r²SCAN+rVV10 predicts that tetragonal ZnBi7PbLi7Cl32 (space group P-4) has an orientation-averaged dn/dp of 11.48 10⁻³ per GPa, a largest longitudinal-mode acousto-optic figure of merit of 12.60 10⁻¹⁵ s³/kg and a largest Brillouin scattering figure of merit n⁷p²/ρv of 281.9 10⁻⁹ m² s/kg.